With Ziman's formula (on r2SCAN's electron-phonon coupling, with PBEsol's spin-orbit correction), we obtain for C4HfZr4 [C2/m, monoclinic] (spin-orbit: if heavy) a phonon-limited TCR at room temperature (r2SCAN, including any SOC correction) of 0.475 % per K.

Calculations on Hf2PSn [P63/mmc, hexagonal] with Ziman's formula (on r2SCAN's electron-phonon coupling, with PBEsol's spin-orbit correction) yield a phonon-limited TCR at room temperature (r2SCAN, including any SOC correction) of 0.349 % per K.